DFT results

| compound | space group | theory | result |
|---|---|---|---|
| AlInSb₂ | P3m1 | LDA | unit cell volume 123.8 Å³; number of atoms in the cell 4; volume per atom 30.94 Å³ |
| KNbS₂ | P6̄m2 | HSEsol | cell volume V (4 atoms) 76.92 Å³ |
| AsFe₅N₄ | P3̄m1 | r²SCAN+rVV10 | cell volume 118.4 Å³; number of formula units Z 1; volume per atom 11.84 Å³ |
| CoNi₄Si₁₀ | R3̄m | PET-OMat-S (machine-learned potential) | unit-cell volume (hexagonal axes) 592.2 Å³; number of formula units Z 3; volume per atom 13.16 Å³ |
| NdO₂PrS | P3m1 | r²SCAN | unit cell volume (Z = 1) 94.75 Å³; volume per atom 18.95 Å³ |
| Al₄GaNi | P4/mmm | TM | unit cell volume 96.98 Å³; number of formula units Z 1 |
| Hf3SSe5 | P3m1 | r²SCAN+rVV10 | volume of the conventional unit cell 222.6 Å³; number of atoms in the cell 9 |
| F₆GeO₁₈S₈Te₂ | P1̄ | HSE06+D3 | cell volume 574.4 Å³; number of atoms in the cell 35 |
| Ca2Pd6Sb3 | P-62m | r²SCAN | volume of the unit cell (11 atoms) 230.6 Å³ |
| CdF₄Fe | I4₁md | r²SCAN+U | unit cell volume 328.8 Å³; number of atoms in the cell 24 |
| MnAlSi | I4mm | rVV10 | unit cell volume (6 atoms) 73.48 Å³; volume per atom 12.25 Å³ |
| Zn₃Zr₂ | Fdd2 | PBEsol | unit-cell volume 688.2 Å³; number of formula units Z 8 |
| Hf₄S₅ | Cm | r²SCAN+rVV10 | volume of the conventional unit cell (108 atoms) 1986 Å³ |
| Hg₂MgSe₅Zn₂ | R3m | PET-OMat-S (machine-learned potential) | cell volume V (hexagonal axes) 812.9 Å³; number of atoms in the cell 30 |
| RuPdAl2 | Cmmm | PET-OMAD-S (machine-learned potential) | cell volume (Z = 2) 108.0 Å³ |
| Fe8Si | I4/mmm | r²SCAN | unit-cell volume 208.8 Å³; number of atoms in the cell 18 |
| Lu6TaO12 | R-3 | HSE06 | volume of the conventional unit cell (hexagonal axes) 733.9 Å³; number of atoms in the cell 57 |
| GaO₆Re₂ | P3̄1m | r²SCAN | conventional cell volume (9 atoms) 91.89 Å³ |
| LaO₉Sc₃Y₂ | Cm | r²SCAN | volume of the unit cell 388.4 Å³; number of atoms in the cell 30 |
| CuFe₃O₁₂Sr₄ | P4/mmm | r²SCAN+U | volume of the unit cell 227.0 Å³; number of formula units Z 1; volume per atom 11.35 Å³ |
| NaTiPdAgBi2 | I212121 | r²SCAN | volume of the conventional unit cell (24 atoms) 554.6 Å³ |
| ClLuO | R3̄m | r²SCAN+rVV10 | unit cell volume (hexagonal axes, Z = 6) 325.4 Å³ |
| Mg₄O₅V | I4/m | r²SCAN+U | unit cell volume 189.8 Å³; number of formula units Z 2; volume per atom 9.490 Å³ |
| chalcopyrite CuAlSe2 | I-42d | r²SCAN | conventional cell volume 345.8 Å³; number of atoms in the cell 16 |